First-principles data

SrMnP2 [Cmme, #67], double counting: following, kelvin: 600 by PBEsol+DMFT at 600 K => magnetic ions' share of the states at the poorer edge of the gap by DMFT, taken as 0 if there is no gap or a wide band sets it 0.0 %